compound  symmetry  method  magnetic moment per atom [μB/atom]
MgSc4Si2  P4/mmm, no. 123  DFT (r2SCAN)  0.00